First-principles data

Calculations on Fe on Y's site in YBiO3 (Pnma) with r2SCAN with HSE06 band edges (remark: further charges may be stable) yield a transition level below conduction band (+1/0) of 3.39 eV, a transition level above valence band (0/-1) of 2.12 eV and a transition level below conduction band (0/-1) of 1.82 eV.
With r2SCAN with HSE06 band edges, we obtain for substitutional Li on the Mg site in ordered Mg0.125Cd0.875O (P3m1) a transition level below conduction band (+1/0) of 1.26 eV, a transition level above valence band (0/-1) of 0.38 eV and a transition level below conduction band (0/-1) of 1.08 eV.
Calculations on La on W's site in La2W2O9 (P-1) (site 2i at 0.34 0.35 0.8) with r2SCAN with HSE06 band edges yield a transition level below conduction band (+3/+2) of 3.94 eV, a transition level above valence band (+2/+1) of 1.13 eV, a transition level below conduction band (+2/+1) of 3.36 eV, a transition level above valence band (+1/0) of 1.69 eV and a transition level below conduction band (+1/0) of 2.79 eV.
With HSE06, we obtain for a vacancy on the S sublattice in RuPS (P21/c) a transition level below conduction band (+2/+1) of 0.97 eV, a transition level above valence band (+1/0) of 0.56 eV, a transition level below conduction band (+1/0) of 0.68 eV, a transition level above valence band (0/-1) of 0.86 eV and a transition level below conduction band (0/-1) of 0.38 eV.
Calculations on the Ba self-interstitial in tetragonal BaTiO3 with r2SCAN with HSE06 band edges (remark: By its imaginary polar vibration the perfect crystal would distort at 0 K, and these numbers are for the undistorted form) yield a transition level below conduction band (+2/+1) of 0.00 eV and a transition level below conduction band (+1/0) of 0.00 eV.
With r2SCAN with HSE06 band edges, we obtain for substitutional O on the N site in SrMg3TiN4 (I41/a) (16f site at (0.08, 0.08, 0.94)) (remark: further charges may be stable) a transition level below conduction band (+1/0) of 0.70 eV.
With r2SCAN with HSE06 band edges, we obtain for a vacancy on the B sublattice in Al2Sn(BO3)2F2 (I41/amd) a transition level below conduction band (+1/-1) of 4.36 eV, a transition level above valence band (-1/-2) of 2.43 eV, a transition level below conduction band (-1/-2) of 2.90 eV, a transition level above valence band (-2/-3) of 3.57 eV and a transition level below conduction band (-2/-3) of 1.76 eV.
Calculations on substitutional Co on the Ba site in Ba4B2ON4 (Cmce) (8f site at (0, 0.19, 0.31)) with r2SCAN with HSE06 band edges yield a transition level below conduction band (+2/+1) of 3.67 eV, a transition level above valence band (+1/0) of 1.40 eV, a transition level below conduction band (+1/0) of 2.60 eV, a transition level above valence band (0/-1) of 2.29 eV and a transition level below conduction band (0/-1) of 1.71 eV.
Calculations on the N self-interstitial in ordered Ga0.5Al0.5N (Pmc21) with r2SCAN with HSE06 band edges (remark: further charges may be stable) yield a transition level below conduction band (+3/+2) of 4.19 eV, a transition level below conduction band (+2/+1) of 3.95 eV, a transition level above valence band (+1/0) of 2.31 eV and a transition level below conduction band (+1/0) of 2.07 eV.
With HSE06, we obtain for a vacancy on the Dy sublattice in rhombohedral DyOF (remark: 4f levels left out) a transition level below conduction band (+3/+1) of 5.76 eV, a transition level above valence band (+1/0) of 1.94 eV and a transition level below conduction band (+1/0) of 4.73 eV.
Calculations on substitutional N on the O site in tetragonal Ba2YTaO6 (4e Wyckoff site, (x, y, z) = (0, 0, 0.26)) with r2SCAN with HSE06 band edges yield a transition level below conduction band (+3/+2) of 4.27 eV, a transition level above valence band (+2/0) of 1.60 eV, a transition level below conduction band (+2/0) of 3.46 eV, a transition level above valence band (0/-1) of 1.99 eV and a transition level below conduction band (0/-1) of 3.07 eV.
With r2SCAN with HSE06 band edges, we obtain for a N antisite on the Sn site in γ-Sn3N4 (crystallographic site 8a located at 0.12, 0.12, 0.12) (remark: further charges may be stable) a transition level below conduction band (+1/0) of 0.01 eV.
With HSE06, we obtain for a vacancy on the Mg sublattice in 6H-perovskite Ba3MgSb2O9 (remark: further charges may be stable) a transition level below conduction band (+4/+2) of 4.58 eV, a transition level above valence band (+2/+1) of 0.60 eV, a transition level below conduction band (+2/+1) of 4.21 eV, a transition level above valence band (+1/-2) of 0.88 eV and a transition level below conduction band (+1/-2) of 3.94 eV.
Calculations on Fe on Mg's site in MgHgO2 (R-3m) with r2SCAN with HSE06 band edges yield a transition level below conduction band (+2/+1) of 2.70 eV and a transition level above valence band (+1/0) of 2.63 eV.